Q: What does r2SCAN+rVV10 give for Sn2Mg2As3P [C2]?
A: The bulk modulus K is 57 GPa.